DFT results

Ba20RhRu11O48 in Pm
functional: r²SCAN
Ba 5d PDOS at E<sub>F</sub> (states/eV/Ba atom): 0.018
Rh 4d PDOS at E<sub>F</sub> (states/eV/Rh atom): 0.041
Ru 4d PDOS at E<sub>F</sub> (states/eV/Ru atom): 0.54
O 2p PDOS at E<sub>F</sub> (states/eV/O atom): 0.074

Al<sub>2</sub>Fe<sub>3</sub> in Fdd2
functional: r²SCAN
formation energy: -0.15 eV per atom

Fe<sub>2</sub>Ni<sub>3</sub>Pd<sub>2</sub> in C2/m
functional: r²SCAN
net magnetic moment μ: 1.29 μB/atom

MoPtTa<sub>2</sub> in P4/mmm
functional: r²SCAN
remark: metallic, and in good metals electrons carry most of the heat
Pugh's ratio B/G: 3.01
longitudinal sound velocity: 4.73 km/s
shear sound velocity: 2.27 km/s
average sound speed v<sub>avg</sub>: 2.55 km/s
Debye temperature θ<sub>D</sub>: 298 K
minimum phonon thermal conductivity: 0.79 W/m-K

BGaMgO<sub>4</sub> in Pnma
functional: r²SCAN
root mean square displacement (RMSD) of B along the crystallographic a axis at 298 K: 0.063 angstrom
rms displacement u<sub>rms</sub> of B along [010] at T = 298 K: 0.071 angstrom
root-mean-square displacement of boron along the c axis at 298 K: 0.061 angstrom
root mean square displacement (RMSD) of O along the crystallographic a axis at 298 K: 0.066 angstrom
rms displacement u<sub>rms</sub> of O along [010] at T = 298 K: 0.080 angstrom
root-mean-square displacement of oxygen along the c axis at 298 K: 0.067 angstrom

B<sub>6</sub>VZr<sub>2</sub> in P6/mmm
functional: r²SCAN
shear modulus of elasticity: 228 GPa
modulus of elasticity in tension: 521 GPa
lateral contraction ratio ν: 0.14
ρ: 5.74 g/cm3
incompressibility K: 242 GPa
A^U: 0.14

Cl<sub>6</sub>Cs<sub>2</sub>Re in Fm-3m
functional: r2SCAN+rVV10
convex hull distance ΔE<sub>hull</sub>: 0.0 meV per atom
cohesive energy of the solid: 3.65 eV per atom
ρ: 4.20 g/cm3
formation energy per atom including spin-orbit coupling: -1.711 eV per atom

Cu<sub>2</sub>IrZn<sub>5</sub> in I4/mmm
functional: r²SCAN
imaginary dielectric function ε<sub>2</sub> (interband only) at 3 eV: 12
imaginary dielectric function ε<sub>2</sub> (interband only) at 5 eV: 8.6

zircon-type O<sub>4</sub>PSc
functional: B3LYP
remark: without LO-TO splitting
highest-frequency Γ mode without LO–TO splitting: 1069 cm-1

AlGaSrZn<sub>2</sub> in Imm2
functional: r²SCAN
interband ε<sub>2</sub> averaged over 800–2500 nm: 18

BaFS<sub>2</sub>Sc in P4/mmm, temp. 600 K
functional: r²SCAN
third- to second-order force ratio F<sub>3</sub>/F<sub>2</sub> in percent at classical thermal displacements: 25
percentage contribution of four-phonon processes to the scattering of heat-carrying phonons: 15
percentage of lattice thermal conductivity from wave-like tunnelling: 14

rhombohedral Y<sub>2</sub>C(0001) on a cubic Si(110) substrate
functional: r2SCAN+rVV10
remark: this method failed a lab check: work of separation
work of separation per unit area: 3.32 J/m^2

pyrite-type P<sub>2</sub>Pt, Pt vacancy defect
functional: r2SCAN with HSE06 band edges
remark: further charges may be stable
number of unpaired spins in charge state -3: 1
number of unpaired spins in charge state -4: 0.00

AsBiLa<sub>4</sub>Te<sub>2</sub> in P2/m
functional: r2SCAN+rVV10
compression modulus: 60 GPa

BaAl2GaSi in I4mm
functional: PET-MAD-S 1.6 (machine-learned potential)
remark: doubtful: the cell and its end members may not have kept one structure
E<sub>mix</sub> (ref. BaGa<sub>3</sub>Si and BaAl<sub>3</sub>Si, both I4mm): -37.31 meV per atom

B<sub>2</sub>CoCu<sub>2</sub>O<sub>6</sub> in P2<sub>1</sub>/c
functional: r2SCANh
formation energy: -1.74 eV per atom

Ti3PdN in Pm-3m
functional: r²SCAN
imaginary dielectric function ε<sub>2</sub> (interband only) at 3 eV: 15
imaginary dielectric function ε<sub>2</sub> (interband only) at 5 eV: 7.8

AgInSn in R3m
functional: MS-PBEl
N(E) within ~0.2 eV of E<sub>F</sub>: 0.415 states/eV per atom
average electron speed at the Fermi level: 10.76 10⁵ m/s

Mg2HgZnSe4 in I-42m, Hg vacancy, in the growth that favours it most
functional: r2SCAN+rVV10 with HSE06 band edges
midgap formation energy: 1.82 eV

Ba<sub>2</sub>BiNRh in P4/mmm
functional: r2SCAN+rVV10
EFG V<sub>zz</sub> (Bi): 90.8 ×10²¹ V/m²
Bi quadrupolar asymmetry parameter η<sub>Q</sub>: 0.00
size of the Bi NMR quadrupolar coupling C<sub>Q</sub>: 926 MHz
frequency of the uppermost Bi NQR line: 154 MHz
EFG V<sub>zz</sub> (N): -6.48 ×10²¹ V/m²
N quadrupolar asymmetry parameter η<sub>Q</sub>: 0.00

SZr<sub>2</sub> in P6<sub>3</sub>/mmc, at a pressure of 10 GPa
functional: r²SCAN
lattice parameter along the a axis: 3.354 angstrom
c: 11.73 angstrom
ρ: 6.235 g/cm3
average nearest-neighbor distance ⟨d<sub>NN</sub>⟩: 2.599 angstrom
minimum first-shell coordination distance d<sub>min</sub> of S: 2.599 angstrom
maximum first-shell bond length around sulfur: 2.599 angstrom

GaIrMgZr in F-43m
functional: LDA
compression modulus: 161 GPa

P<sub>2</sub>S<sub>8</sub>Zr in P-4n2
functional: r2SCAN+rVV10 shifted to the HSE06 gap
theoretical absorption threshold measured from the band-gap energy: 0.44 eV
lowest photon energy with direct absorption coefficient α<sub>dir</sub> ≥ 10 μm⁻¹: 3.60 eV
optical absorption coefficient for vertical transitions at a wavelength of 589 nm: 0.00 per μm
photovoltaic efficiency limit of a 0.5 μm film from direct optical transitions: 7.2 %

cubic O<sub>2</sub>Zn
functional: TM
remark: doubtful: it includes the strain energy of another functional's geometry
formation energy: -0.84 eV per atom
measured: formation enthalpy = -300 kJ/mol